{"compound": "Sr2Pb2SmCu3O8", "space_group": "P4/mmm, tetragonal", "method": "r2SCAN+U", "cell volume (16 atoms) [Å³]": 232.5}
{"compound": "CsInVCl6", "space_group": "P312, trigonal", "method": "r2SCAN meta-GGA", "remark": "not the ground state", "volume of the unit cell [Å³]": 291.1, "number of formula units Z": 1}